DFT results

[r2SCAN] monoclinic Ba-Au-Zn compound Ba3Au4Zn2 in C2/m: electrons per atom (filled shells, Ba 5p) = 6.0, band centre from the Fermi level (filled shells, Ba 5p) = -14.04 eV, electrons per atom (filled shells, Au 5d) = 9.8, band centre from the Fermi level (filled shells, Au 5d) = -4.63 eV, electrons per atom (filled shells, Zn 3d) = 10, band centre from the Fermi level (filled shells, Zn 3d) = -7.64 eV
[r2SCAN] Mg16VAl12 in R3m: electrons per atom (filled shells, V 3d) = 4.0, band centre from the Fermi level (filled shells, V 3d) = -1.22 eV, electrons per atom (filled shells, Al 3p) = 3.0, band centre from the Fermi level (filled shells, Al 3p) = -3.22 eV